Simulation summary

Hg3K in Pm-3m was studied in r²SCAN, where its volume equals 30 Å³/atom.